First-principles data

HSE predicts that Li3PSSe3 (Cm) has a unit-cell volume (Z = 2) of 353.4 Å³ and a volume per atom of 22.09 Å³.

r²SCAN gives diiron nitride (P-1) a unit-cell volume (12 atoms) of 122.6 Å³.

r2SCAN+rVV10 gives thorium oxide telluride (P4/nmm) a unit-cell volume of 130.3 Å³ and a number of formula units Z of 2.

r²SCAN predicts that Li$_2$NbO$_2$Pd (P-6m2) has a unit-cell volume (Z = 1) of 70.08 Å³.

Tersoff (force field) gives GeSi (C2/c) a unit-cell volume of 340.4 Å³, a number of formula units Z of 8 and a volume per atom of 21.27 Å³.

r2SCAN+D3(BJ) predicts that CaO$_2$Pb (P-6m2) has a unit-cell volume of 61.94 Å³ and a number of atoms in the cell of 4.

r²SCAN gives potassium gold(III) chloride (P2$_1$/c) a unit-cell volume (Z = 4) of 684.8 Å³.

r²SCAN gives MoPd$_3$Pt$_{12}$ (P4/mmm) a unit-cell volume of 242.7 Å³ and a number of formula units Z of 1.

PET-MAD-S 1.6 (machine-learned potential) predicts that Ge$_3$Pb (R3m) has a unit-cell volume (hexagonal axes) of 663.4 Å³, a number of atoms in the cell of 24 and a volume per atom of 27.64 Å³.

r2SCAN+U+rVV10 predicts that Br$_6$CdMn$_2$ (P-31m) has a unit-cell volume of 247.8 Å³ and a number of atoms in the cell of 9.

r²SCAN gives Ag$_3$C$_6$CdKN$_6$ (P312) a unit-cell volume (17 atoms) of 337.8 Å³.

PET-OMat-S+D3(BJ) (machine-learned potential) predicts that GeCrTe3 (R-3) has a unit-cell volume (hexagonal axes) of 792.9 Å³ and a number of atoms in the cell of 30.

GGA-PBEsol gives La$_2$Sb (P4/nmm) a unit-cell volume (6 atoms) of 190.2 Å³.

PET-OMAD-S (machine-learned potential) gives Cd$_4$Mg$_2$Se$_3$Te$_3$ (P3m1) a unit-cell volume (12 atoms) of 367.6 Å³.

r²SCAN gives La$_2$Ni$_2$O$_7$ (Fd-3m) a unit-cell volume (Z = 8) of 1065 Å³.

r²SCAN gives AlAs$_2$B$_2$P (Imm2) a unit-cell volume (Z = 2) of 189.4 Å³.

r2SCAN+rVV10 predicts that LaLuAl4 (R-3m) has a unit-cell volume (hexagonal axes) of 738.0 Å³, a number of atoms in the cell of 36 and a volume per atom of 20.50 Å³.

AM05 predicts that Br$_4$LiRu (I-4) has a unit-cell volume (12 atoms) of 412.1 Å³.

r2SCAN+rVV10 gives Mo6RuCo (Pm-3) a unit-cell volume of 118.2 Å³ and a number of formula units Z of 1.

GGA-PBEsol gives C$_4$MoNb$_2$W (Cm) a unit-cell volume of 172.2 Å³ and a number of atoms in the cell of 16.

rVV10 predicts that S$_3$TeZr$_2$ (P3m1) has a unit-cell volume of 152.3 Å³ and a number of formula units Z of 1.

LDA+U predicts that Ga$_3$Nd (Pm-3m) has a unit-cell volume (Z = 1) of 76.59 Å³.

MS0 gives D022 niobium trialuminide (I4/mmm) a unit-cell volume of 126.4 Å³, a number of formula units Z of 2 and a volume per atom of 15.81 Å³.

rVV10 gives HgSeSnTe (Amm2) a unit-cell volume (8 atoms) of 242.2 Å³ and a volume per atom of 30.27 Å³.

r²SCAN predicts that AlCu$_2$S$_3$ (Cc) has a unit-cell volume (24 atoms) of 434.4 Å³.

GGA-PBEsol gives Au$_3$In$_3$Sb (R-3) a unit-cell volume (hexagonal axes, 42 atoms) of 1004 Å³.

r2SCAN+rVV10 gives Y2Cr2S5 (P-1) a unit-cell volume (36 atoms) of 718.2 Å³.

PET-OMat-S+D3(BJ) (machine-learned potential) predicts that Al2Se3 (P-3m1) has a unit-cell volume of 105.9 Å³ and a number of formula units Z of 1.

r2SCAN+D3(BJ) predicts that As5SbS4Te5 (P3m1) has a unit-cell volume of 373.5 Å³ and a number of atoms in the cell of 15.

r2SCAN+rVV10 gives beryllium polyphosphate (P2$_1$/c) a unit-cell volume (Z = 8) of 1110 Å³ and a volume per atom of 15.41 Å³.

GGA-PBEsol predicts that Hg$_3$MgSe$_3$Te (Amm2) has a unit-cell volume of 475.6 Å³, a number of formula units Z of 2 and a volume per atom of 29.73 Å³.

r2SCAN+rVV10 predicts that AlN$_8$Ti$_7$ (Fm-3m) has a unit-cell volume (Z = 4) of 595.2 Å³.